Calculated properties

r2SCAN+rVV10 predicts that MoNS (space group R-3m) (orbitals: Mo N S) has a share of S p at the bottom of a free layer's empty states of 11 %.
r2SCAN+rVV10 gives VN(100) (Fm-3m)/PbS(100) (Fm-3m) (remark: this method failed a lab check: work of separation) a work of separation of 0.909 J/m².
r2SCAN+rVV10 gives C13H16F3NO (space group P-1) an electrons per atom (filled shells, C 2p) of 2.8, a band centre from the valence band top (filled shells, C 2p) of -4.42 eV, an electrons per atom (filled shells, H 1s) of 0.7, a band centre from the valence band top (filled shells, H 1s) of -4.75 eV, an electrons per atom (filled shells, O 2p) of 4.7 and a band centre from the valence band top (filled shells, O 2p) of -2.75 eV.
r²SCAN predicts that Ca2Te2O7 (space group Cm) has a highest polar longitudinal frequency of 823 cm-1.